PdRuNb₂ (P4/mmm, #123) by r2SCAN -> C11 311 GPa, C12 132 GPa, C13 174 GPa, C33 331 GPa, C44 96.0 GPa, C66 36.9 GPa
HfCuKF₇ (Cmcm, #63) by r2SCAN -> C44 21.8 GPa, C55 14.1 GPa, C66 12.9 GPa
AgSr₂F₈ (Immm, #71) by r2SCAN -> C11 105 GPa, C12 33.0 GPa, C13 45.3 GPa, C22 115 GPa, C23 51.2 GPa, C33 75.3 GPa
Ba₂CN₂BrCl (Cm, #8) by r2SCAN+rVV10 -> C11 82.2 GPa, C12 30.5 GPa, C13 36.0 GPa, C22 53.7 GPa, C23 30.4 GPa, C33 41.1 GPa
La6Sb3TeSe2 (C2/m) by r2SCAN+rVV10 -> C44 67.3 GPa, C55 27.2 GPa, C66 23.8 GPa, C15 20.8 GPa, C25 -10.3 GPa, C35 -8.0 GPa
Y₄PSe₂S (P2/m, #10) by r2SCAN -> C44 70.8 GPa, C55 70.0 GPa, C66 54.9 GPa, C15 -25.0 GPa, C25 24.9 GPa, C35 0.1 GPa
PdNb₃Ti₄ (Pmmm, #47) by r2SCAN -> C11 164 GPa, C12 121 GPa, C13 112 GPa, C22 165 GPa, C23 118 GPa, C33 181 GPa
YSeO₄F (C2/m, #12) by r2SCAN -> C46 -0.8 GPa
NiWO(PO4)2 (Pnma) by r2SCAN+U -> C11 163 GPa, C12 48.6 GPa, C13 -0.3 GPa, C22 221 GPa, C23 -1.3 GPa, C33 33.8 GPa
LiDyW2O8 (P2/c) by r2SCAN -> C11 201 GPa, C12 62.6 GPa, C13 82.1 GPa, C22 117 GPa, C23 64.6 GPa, C33 201 GPa
Fe₃Ba₂F₁₀ (P2₁/c, #14) by r2SCAN+U -> C46 0.8 GPa
AlAg₃F₆ (P2₁/c, #14) by r2SCAN -> C46 -4.8 GPa